First-principles data

According to r2SCAN, CaC2O4 in C2/m has an energy above hull of 70 meV/atom, a cohesive energy of 6.06 eV/atom and a density of 1.94 g/cm³.

At the r2SCAN+U level, Rb₂NiF₆ in #225 shows an energy above hull of 0.0 meV/atom and a density of 3.84 g/cm³.

At the r2SCAN+rVV10 level, C₄H₅NO₃ in #19 shows an energy above hull of 297 meV/atom, a cohesive energy of 4.74 eV/atom and a density of 1.66 g/cm³.

According to r2SCAN, KTlSO₄ in #11 has an energy above hull of 21 meV/atom, a cohesive energy of 4.16 eV/atom, a density of 4.48 g/cm³ and a formation energy with spin-orbit coupling of -1.664 eV/atom.

According to r2SCAN+U+rVV10, YFe₂I₈ in #12 has an energy above hull of 151 meV/atom, a density of 3.91 g/cm³ and a formation energy with spin-orbit coupling of -0.661 eV/atom.

According to r2SCAN+U, MgTi₂Si₄O₁₂ in #1 has an energy above hull of 27 meV/atom and a density of 3.28 g/cm³.

At the r2SCAN+rVV10 level, K₃SbTe₄ in #217 shows an energy above hull of 20 meV/atom, a cohesive energy of 2.76 eV/atom, a density of 4.14 g/cm³ and a formation energy with spin-orbit coupling of -0.809 eV/atom.

At the r2SCAN level, Hg₂GeF₈ in #12 shows an energy above hull of 9 meV/atom, a cohesive energy of 3.16 eV/atom, a density of 7.03 g/cm³ and a formation energy with spin-orbit coupling of -2.074 eV/atom.

According to r2SCAN+rVV10, NaOH·H₂O in #61 has an energy above hull of 0.0 meV/atom, a cohesive energy of 3.60 eV/atom and a density of 1.89 g/cm³. When it is measured, the density is 1.72 g/cm³ (orthorhombic).

According to r2SCAN, Cu₂HgSiSe₄ in #31 has an energy above hull of 0.0 meV/atom, a cohesive energy of 3.23 eV/atom, a density of 6.19 g/cm³ and a formation energy with spin-orbit coupling of -0.354 eV/atom. Experiment gives Cu2HgSiSe4 (Pmn21) a density of 6.248 g/cm³ (wurtz-stannite, 300 K, X-ray).

At the r2SCAN+rVV10 level, C14H14N4O3S in P21 shows an energy above hull of 180 meV/atom, a cohesive energy of 4.99 eV/atom and a density of 1.58 g/cm³.

At the r2SCAN+rVV10 level, Sb3NS3 in P63/m shows an energy above hull of 103 meV/atom, a cohesive energy of 3.33 eV/atom, a density of 4.53 g/cm³ and a formation energy with spin-orbit coupling of -0.121 eV/atom.

At the r2SCAN+rVV10 level, K₂AtBr in #166 shows an energy above hull of 11 meV/atom, a density of 3.79 g/cm³ and a formation energy with spin-orbit coupling of -1.664 eV/atom.

According to r2SCAN+rVV10, K2PdBr5 in I4mm has an energy above hull of 66 meV/atom, a cohesive energy of 2.85 eV/atom and a density of 3.77 g/cm³.

According to r2SCAN+rVV10, Ba2LaAlTe5 in Cmc21 has an energy above hull of 14 meV/atom, a cohesive energy of 4.40 eV/atom, a density of 5.41 g/cm³ and a formation energy with spin-orbit coupling of -1.623 eV/atom.

According to r2SCAN, BaSr2TiO5 in Immm has an energy above hull of 29 meV/atom, a cohesive energy of 5.94 eV/atom and a density of 5.37 g/cm³.